r2SCAN meta-GGA predicts that orthorhombic Sr2Pt2ZnAl [#72] has a bulk modulus of 58 GPa.